DFT results

BaIn2As2O7 (space group R32) / r²SCAN / hull distance 138 meV per atom / cohesive energy 4.49 eV atom⁻¹ / D<sub>calc</sub> 4.32 g/cm3
Ti3O3N2 (space group Cm) / r²SCAN / hull distance 36 meV per atom / cohesive energy 6.60 eV atom⁻¹ / D<sub>calc</sub> 3.98 g/cm3
Ac<sub>5</sub>O<sub>4</sub>(SeO<sub>3</sub>)<sub>2</sub>Cl<sub>3</sub> (space group C2/m) / r²SCAN / hull distance 18 meV per atom / cohesive energy 5.59 eV atom⁻¹ / D<sub>calc</sub> 6.73 g/cm3 / formation energy per atom including spin-orbit coupling -2.835 eV atom⁻¹
SrPb2S3 (space group Immm) / r²SCAN+rVV10 / hull distance 9 meV per atom / cohesive energy 4.17 eV atom⁻¹ / D<sub>calc</sub> 6.22 g/cm3 / formation energy per atom including spin-orbit coupling -1.192 eV atom⁻¹
Rb<sub>3</sub>SiH<sub>7</sub> (space group P4/mbm) / r²SCAN / hull distance 10 meV per atom / cohesive energy 2.36 eV atom⁻¹ / D<sub>calc</sub> 2.77 g/cm3
Na<sub>2</sub>NbO<sub>2</sub>(AsO<sub>4</sub>) (space group C2/c) / r²SCAN / hull distance 0.0 meV per atom / cohesive energy 5.06 eV atom⁻¹ / D<sub>calc</sub> 3.78 g/cm3
NbS<sub>4</sub> (space group C2/c) / r²SCAN+rVV10 / hull distance 16 meV per atom / cohesive energy 4.58 eV atom⁻¹ / D<sub>calc</sub> 3.27 g/cm3 [experiment: NbS4 (amorphous): density = 3.38 g/cm³ (mechanochemically prepared powder, gas pycnometry)]
RbDy(SeO4)2 (space group P-3) / r²SCAN (remark: 4f levels left out) / hull distance 0.0 meV per atom / D<sub>calc</sub> 4.15 g/cm3
Li<sub>4</sub>CrSbPo<sub>2</sub>O<sub>12</sub> (space group P1) / r²SCAN / hull distance 135 meV per atom / cohesive energy 4.12 eV atom⁻¹ / D<sub>calc</sub> 6.02 g/cm3 / formation energy per atom including spin-orbit coupling -1.511 eV atom⁻¹
KAgSe (space group P6<sub>3</sub>/mmc) / r²SCAN+rVV10 / hull distance 0.0 meV per atom / cohesive energy 3.07 eV atom⁻¹ / D<sub>calc</sub> 4.73 g/cm3 [experiment: KAgSe (PbFCl type, P4/nmm): density = 4.84 g/cm³ (X-ray density, X-ray diffraction)]
SrEr<sub>2</sub>S<sub>4</sub> (space group Pnma) / r²SCAN (remark: 4f levels left out) / hull distance 0.0 meV per atom / D<sub>calc</sub> 5.43 g/cm3 [experiment: density = 5.47 g/cm³ (CaFe2O4 type, X-ray density)]
K<sub>2</sub>Co<sub>3</sub>O<sub>6</sub> (space group C2) / r²SCAN+U / hull distance 25 meV per atom / D<sub>calc</sub> 4.53 g/cm3
BaSbSe2F (space group P-1) / r²SCAN+rVV10 / hull distance 0.0 meV per atom / cohesive energy 4.20 eV atom⁻¹ / D<sub>calc</sub> 5.35 g/cm3 / formation energy per atom including spin-orbit coupling -1.939 eV atom⁻¹
RbYSeS (space group P6<sub>3</sub>mc) / r²SCAN+rVV10 / hull distance 7 meV per atom / cohesive energy 4.84 eV atom⁻¹ / D<sub>calc</sub> 4.16 g/cm3
Pb<sub>3</sub>O<sub>5</sub> (space group Cmce) / r²SCAN / hull distance 53 meV per atom / cohesive energy 3.83 eV atom⁻¹ / D<sub>calc</sub> 9.55 g/cm3 / formation energy per atom including spin-orbit coupling -0.896 eV atom⁻¹
K<sub>6</sub>PaO<sub>6</sub> (space group R-3) / r²SCAN / hull distance 23 meV per atom / cohesive energy 4.28 eV atom⁻¹ / D<sub>calc</sub> 3.70 g/cm3 / formation energy per atom including spin-orbit coupling -2.112 eV atom⁻¹
AgZn<sub>2</sub>WO<sub>6</sub> (space group C2/m) / r²SCAN / hull distance 90 meV per atom / cohesive energy 4.64 eV atom⁻¹ / D<sub>calc</sub> 7.09 g/cm3 / formation energy per atom including spin-orbit coupling -1.548 eV atom⁻¹
Pd<sub>2</sub>Se<sub>3</sub> (space group Cmcm) / r²SCAN+rVV10 / hull distance 27 meV per atom / cohesive energy 3.72 eV atom⁻¹ / D<sub>calc</sub> 6.57 g/cm3
ordered Mg<sub>0.5</sub>Zn<sub>0.5</sub>O (space group R-3m) / r²SCAN / hull distance 266 meV per atom / cohesive energy 4.25 eV atom⁻¹ / D<sub>calc</sub> 4.19 g/cm3
NdSmBr3 (space group C2/m) / r²SCAN+rVV10 (remark: 4f levels left out) / hull distance 0.0 meV per atom / D<sub>calc</sub> 5.66 g/cm3
Sr<sub>2</sub>TbAlSe<sub>5</sub> (space group Cmc2<sub>1</sub>) / r²SCAN+rVV10 (remark: 4f levels left out) / hull distance 8 meV per atom / D<sub>calc</sub> 5.22 g/cm3
AlTaO<sub>4</sub> (space group C2/m) / r²SCAN / hull distance 7 meV per atom / cohesive energy 7.02 eV atom⁻¹ / D<sub>calc</sub> 6.41 g/cm3 / formation energy per atom including spin-orbit coupling -3.199 eV atom⁻¹ [experiment: AlTaO4 (alumotantite, Pbcn): density = 7.47 g/cm³]
SrCmVO4 (space group Aem2) / r²SCAN+U / hull distance 0.0 meV per atom / D<sub>calc</sub> 8.05 g/cm3 / total magnetization 5 μB per formula unit / formation energy per atom including spin-orbit coupling -3.115 eV atom⁻¹
Na<sub>3</sub>NdHo<sub>2</sub>Se<sub>6</sub> (space group C2/m) / r²SCAN+rVV10 (remark: 4f levels left out) / hull distance 4 meV per atom / D<sub>calc</sub> 5.52 g/cm3
LaMnGaO<sub>5</sub> (space group Pbam) / r²SCAN+U / hull distance 0.0 meV per atom / D<sub>calc</sub> 6.00 g/cm3
CrBrCl (space group Cm) / r²SCAN+U+rVV10 / hull distance 7 meV per atom / D<sub>calc</sub> 3.76 g/cm3
LiBrF<sub>4</sub> (space group I-4) / r²SCAN / hull distance 29 meV per atom / cohesive energy 2.73 eV atom⁻¹ / D<sub>calc</sub> 2.99 g/cm3
KLiSe (space group P4/nmm) / r²SCAN / hull distance 0.0 meV per atom / cohesive energy 3.06 eV atom⁻¹ / D<sub>calc</sub> 2.84 g/cm3
Mn<sub>2</sub>Pd<sub>3</sub>O<sub>8</sub> (space group C2/m) / r²SCAN+U / hull distance 116 meV per atom / D<sub>calc</sub> 6.05 g/cm3
Sr<sub>2</sub>MnPaO<sub>6</sub> (space group I4/mmm) / r²SCAN+U / hull distance 81 meV per atom / D<sub>calc</sub> 6.47 g/cm3 / formation energy per atom including spin-orbit coupling -3.203 eV atom⁻¹
KTl<sub>5</sub>Br<sub>6</sub> (space group C2/m) / r²SCAN+rVV10 / hull distance 28 meV per atom / cohesive energy 2.90 eV atom⁻¹ / D<sub>calc</sub> 5.95 g/cm3 / formation energy per atom including spin-orbit coupling -1.026 eV atom⁻¹
Na4NpO2(CO3)3 (space group Cc) / r²SCAN+U / hull distance 0.0 meV per atom / D<sub>calc</sub> 3.80 g/cm3